DFT results

## Na2YSbTe4 in P2/m
r2SCAN+rVV10 results
volume of the unit cell (8 atoms): 249.4 Å³

## IrSn2 intermetallic in #225
r2SCAN+SOC results
unit cell volume (Z = 4): 257.9 Å³
volume per atom: 21.49 Å³